First-principles data

## trigonal As1 Rb1 Sn1 (space group P3m1, no. 156)
PBEsol results
remark: without LO-TO splitting
highest Γ-point phonon frequency: 208 cm-1

## Ca2Sn3O8 (space group R-3m)
r2SCAN+rVV10 results
incompressibility: 125 GPa

## Ti5Ta2Mo5 (space group C2/m)
r2SCAN results
color coordinate L*: 81
a* coordinate in CIELAB color space: 1
b* value: 2
chroma (C*ab): 3

## tetragonal Al1 Mg1 Pd4 Sc2 (100) (space group P4/mmm, no. 123), ScPd2Al termination above ScMgPd2 and, on the other side, ScMgPd2 termination above ScPd2Al
r2SCAN results
γ_avg: 1.31 J/m²
half the trace of the mean surface stress tensor (tensile positive): 1.7 N/m